Formula  Space group  Case  Functional  Remark  Result
tetragonal Al<sub>2</sub>BiSb  I-42d  -  r2SCAN and r2SCAN+rVV10  signs depend on the cell's orientation  ionic Pockels tensor component r<sub>41</sub>^ion -0.85 pm/V; ionic Pockels tensor component r<sub>63</sub>^ion -0.91 pm/V
V12Ga3Al  Pmmm  -  r2SCAN meta-GGA  -  average Bader volume of V 12.8 Å3; average Bader volume of Ga 17.8 Å3; average Bader volume of Al 14.9 Å3
BaNiCuSi  P63mc  -  r2SCAN meta-GGA  -  bare plasma frequency ω<sub>pl</sub> 4.63 eV; root mean square (RMS) electron velocity on the Fermi surface 5.93 ×10⁵ m/s; ρλ 14.9 ×10⁻¹⁶ Ω m²; smallest principal plasma frequency 1.51 eV; largest principal plasma frequency 5.57 eV; ρ × λ (best axis) 10.5 ×10⁻¹⁶ Ω m²
CuAuS4  P2/c  -  r2SCAN meta-GGA  -  bulk modulus B 54 GPa
rhombohedral Cs<sub>2</sub>U<sub>3</sub>MoO<sub>12</sub>  R-3m  -  r2SCAN+U  -  average Bader volume of Cs 40.7 Å3; average Bader volume of U 14.3 Å3; average Bader volume of Mo 10.4 Å3; average Bader volume of O 16.3 Å3
CsSb2F7  C2/c  (11-1) surface  r2SCAN+rVV10  -  surface energy 0.24 J/m2
tetragonal Y<sub>3</sub>Ru<sub>2</sub>Ga  P4/mmm  -  r2SCAN meta-GGA  -  position of the reflectivity dip 530 nm; reflectivity at the dip 44 %
Cs2CdZn3F12  R-3m  -  HSE06 hybrid DFT  -  calculated E<sub>g</sub> (one spin channel) 7.31 eV
Ti2SiSb3  P-4m2  -  r2SCAN meta-GGA  -  bulk modulus B 102 GPa
orthorhombic SmAuAs<sub>2</sub>  Pnma  -  r2SCAN meta-GGA  -  ε<sub>2</sub>^inter(0.5 eV) 18; ε<sub>2</sub>^inter(0.75 eV) 18; ε<sub>2</sub>^inter(1 eV) 14; ε<sub>2</sub>^inter(1.25 eV) 19; ε<sub>2</sub>^inter(1.5 eV) 19; ε<sub>2</sub>^inter(2 eV) 20
Sc4PSe3  Pm-3m  +2% biaxial strain in the (111) plane, other dimensions held  WC  -  average DOS within approximately ±0.2 eV of the Fermi level 0.499 states/eV per atom; total energy per atom referenced to zero strain 9.622 meV/atom; half-trace of the in-plane stress tensor (compression negative) 3.951 GPa
tetragonal NaCuHgSiS<sub>4</sub>  I-4  -  r2SCAN+SOC  -  formation energy per atom -0.70 eV/atom
PbPdSi(P2O7)2  P21/m  -  r2SCAN meta-GGA  -  B/G 1.39; longitudinal sound velocity 5.34 km/s; transverse acoustic velocity 3.24 km/s; mean sound velocity v<sub>m</sub> 3.58 km/s; Debye temperature θ<sub>D</sub> 466 K; minimum lattice thermal conductivity 1.3 W/m·K
MgCdTe2  P3m1  -  r2SCAN meta-GGA  -  dE_g/dT due to thermal expansion at 300 K -0.06 meV/K; zero-point lattice expansion (ZPLE) contribution to the band gap ZPR -14 meV; lattice-expansion term of the band-gap renormalisation at 300 K -23 meV
zinc-blende gallium monoarsenide  -  defect pair of sulfur on the arsenic site and a missing gallium atom (SAs–VGa)  HSE06 hybrid DFT  shallow levels aren't counted  maximum stable charge 0 e; lowest stable charge state -2 e
tetragonal Ti<sub>2</sub>PtGa<sub>2</sub>  P4/mbm  -  r2SCAN meta-GGA  -  calculated band gap 0.00 eV
cubic Ta<sub>6</sub>IrSb  Pm-3  -  r2SCAN meta-GGA  -  Ta 5d contribution to N(E<sub>F</sub>) in states per eV per Ta atom 0.79; Ir 5d contribution to N(E<sub>F</sub>) in states per eV per Ir atom 0.42; Sb 5s contribution to N(E<sub>F</sub>) in states per eV per Sb atom 0.014; Sb 5p contribution to N(E<sub>F</sub>) in states per eV per Sb atom 0.13
VCrIr3  P-1  -  r2SCAN meta-GGA  -  largest sphere-integrated spin magnetisation 2.35 Bohr magnetons
tetragonal NpB<sub>6</sub> (neptunium hexaboride)  P4/mmm  -  DFT-LDA  -  total magnetic moment per atom 0.00 μB/atom
Pd3Pb2Te2  Pmmn  -  r2SCAN+rVV10  -  total magnetic moment per atom 0.00 μB/atom
C16H10CdCl2N10S2  P-1  -  r2SCAN+rVV10  -  H 1s orbital occupancy per atom 0.7; H 1s-band center vs. VBM (occupied states) -6.50 eV; S 3p orbital occupancy per atom 4.4; S 3p-band center vs. VBM (occupied states) -1.80 eV; Cl 3p orbital occupancy per atom 5.1; Cl 3p-band center vs. VBM (occupied states) -3.10 eV
tetragonal Sc<sub>5</sub>Mg<sub>2</sub>Co<sub>2</sub>Pd  P4/mbm  -  r2SCAN+SOC  -  Co orbital moment for magnetization along the a axis 0.033 Bohr magnetons
Sr3Nb2TiO9  P-3m1  -  MACE-MPA-0 (machine-learned potential)  without LO-TO splitting  highest optical phonon frequency at Γ 663 1/cm
monoclinic C<sub>16</sub>H<sub>14</sub>N<sub>4</sub>O<sub>6</sub>  C2/c  -  r2SCAN+SOC  -  spin-orbit-induced spin splitting in the valence band 0.00 meV; valence-band spin-splitting strength α<sub>v</sub> 0.00 eV Å; energy separation of the spin-split conduction bands 0.00 meV; spin-splitting coefficient α<sub>CB</sub> 0.00 eV Å